DFT (r2SCAN) run on gold iridium oxide (AuIrO4) (R-3) finished: conventional cell volume (hexagonal axes, Z = 9) = 663.7 Å³, volume per atom = 12.29 Å³
r²SCAN+U run on niobium vanadium fluoride (NbVF6) (P2/c) finished: conventional cell volume (16 atoms) = 233.9 Å³
PET-OMat-S (machine-learned potential) run on europium tin nitride (EuSnN2) (P3m1) finished: conventional cell volume = 73.89 Å³, number of atoms in the cell = 4, volume per atom = 18.47 Å³
SevenNet-l3i5 (machine-learned potential) run on BaGeLi2O4 (I-42m) finished: conventional cell volume (Z = 2) = 216.7 Å³
DFT (r2SCAN) run on Pd2Cu3 intermetallic (P4/mmm) finished: conventional cell volume = 128.7 Å³, number of atoms in the cell = 10, volume per atom = 12.87 Å³
DFT (r2SCAN) run on Pd2Cd5Au intermetallic (Cmmm) finished: conventional cell volume = 290.5 Å³, number of formula units Z = 2, volume per atom = 18.16 Å³
DFT (r2SCAN) run on Hg2Cd2Se3Te (Pm) finished: conventional cell volume = 246.0 Å³, number of formula units Z = 1
DFT (r2SCAN) run on CdClF (Imma) finished: conventional cell volume (Z = 4) = 256.2 Å³
DFT (r2SCAN) run on NaRuO2 (C2/m) finished: conventional cell volume (8 atoms) = 86.08 Å³
hybrid DFT (HSE06) run on O2Si (Ibam) finished: conventional cell volume (Z = 12) = 490.1 Å³, volume per atom = 13.62 Å³
DFT (PBEsol) run on Ge4Si3Zr (P3m1) finished: conventional cell volume = 186.7 Å³, number of atoms in the cell = 8
DFT (r2SCAN) run on sodium copper vanadium oxide (NaCu2VO4) (I-42m) finished: conventional cell volume (16 atoms) = 192.8 Å³, volume per atom = 12.05 Å³
r²SCAN+D4 run on BrI2Sc2 (C2/m) finished: conventional cell volume = 652.0 Å³, number of formula units Z = 4
DFT (r2SCAN) run on calcium copper silicide (CaCuSi) (P-6m2) finished: conventional cell volume (3 atoms) = 60.06 Å³
r²SCAN+U run on LiMnO5P (P-1) finished: conventional cell volume (16 atoms) = 159.0 Å³, volume per atom = 9.940 Å³
DFT (PBEsol) run on U2Fe3Ge (P63/mmc) finished: conventional cell volume = 168.2 Å³, number of formula units Z = 2, volume per atom = 14.01 Å³